Formula  Method  Result
YCu5(10-10) (P6/mmm)/LaCuOSe(101) (P4/nmm)  r²SCAN+rVV10  shortest distance across 2.18 Å; interface dipole 0.02 eV
La2BiO2(103) (I4/mmm)/MgF2(100) (P4_2/mnm)  r²SCAN+rVV10  shortest distance across 2.06 Å; interface dipole -1.07 eV
P63/mmc Tm(0001) on P-3m1 La2O2S(0001)  r²SCAN+rVV10  shortest distance across 2.20 Å; interface dipole 1.54 eV
Pb(100) (Fm-3m)/As2Te3(201) (C2/m)  r²SCAN+rVV10  shortest distance across 3.18 Å; interface dipole -0.51 eV
PdTe2(0001) (P-3m1)/WSe2(0001) (P6_3/mmc)  r²SCAN+rVV10  shortest distance across 3.58 Å; interface dipole 0.13 eV
Ti3AlN(100) (Pm-3m)/SrBr2(001) (P4/n)  r²SCAN+rVV10  shortest distance across 2.58 Å; interface dipole 0.68 eV
YZn(111) (Pm-3m)/Bi2Te3(0001) (R-3m)  r²SCAN+rVV10  shortest distance across 3.03 Å
Ag(110) (Fm-3m)/InBO3(10-11) (R-3c)  r²SCAN+rVV10  shortest distance across 2.19 Å; interface dipole -0.374 eV
I4/mmm TiGa3(001) on F-43m InP(100)  r²SCAN+rVV10  shortest distance across 2.43 Å
P63/mmc C(0001) on R-3 CaPtF6(01-12)  r²SCAN+rVV10  shortest distance across 2.76 Å; interface dipole -0.72 eV
TiTc(100) (Pm-3m)/As2O5(100) (P2_12_12_1)  r²SCAN+rVV10  shortest distance across 1.90 Å; interface dipole -1.46 eV
HfS3(001) (P2_1/m)/Si(100) (Fd-3m)  r²SCAN+rVV10  shortest distance across 2.14 Å